Calculated properties

r²SCAN+SOC predicts that thorium chloride (ThCl<sub>4</sub>) (I4<sub>1</sub>/a) has a unit cell volume of 546.5 Å³ and a number of formula units Z of 4.
MACE-MPA-0+D3(BJ) (machine-learned potential) gives KCl3 (R-3m) a conventional cell volume (hexagonal axes, Z = 3) of 491.1 Å³ and a volume per atom of 40.93 Å³.
DFT-r2SCAN predicts that Ba3HfNb2O9 (P-3m1) has a unit cell volume (Z = 1) of 211.1 Å³.
DFT-PBEsol gives Al<sub>5</sub>GaP<sub>4</sub>As<sub>2</sub> (Cm) a volume of the conventional unit cell of 508.7 Å³ and a number of atoms in the cell of 24.
DFT-PBE predicts that zinc-blende AlSb has a unit cell volume (8 atoms) of 240.6 Å³.
DFT-r2SCAN predicts that intermetallic Sc<sub>6</sub>Cu<sub>3</sub>Ga (P4/nmm) has a conventional cell volume (Z = 2) of 381.0 Å³.
DFT-r2SCAN gives silver manganese tin telluride (Ag<sub>2</sub>MnSnTe<sub>4</sub>) (I-42m) a unit cell volume of 528.0 Å³ and a number of atoms in the cell of 16.
r²SCAN+rVV10 gives ordered Pb<sub>3</sub>I<sub>1.5</sub>Br<sub>5.5</sub> (C2/m) a unit-cell volume of 1363 Å³ and a number of atoms in the cell of 40.
LAK predicts that intermetallic TiMo (R-3m) has a unit cell volume (hexagonal axes) of 102.2 Å³, a number of atoms in the cell of 6 and a volume per atom of 17.03 Å³.
DFT-PBE gives CrB-type GaSc a cell volume V of 161.5 Å³ and a number of formula units Z of 4.
r²SCAN+U gives potassium manganese oxide (KMn<sub>5</sub>O<sub>10</sub>) (P-1) a unit cell volume (Z = 1) of 237.8 Å³.
DFT-PBEsol predicts that fcc Ti has a unit cell volume (4 atoms) of 66.33 Å³.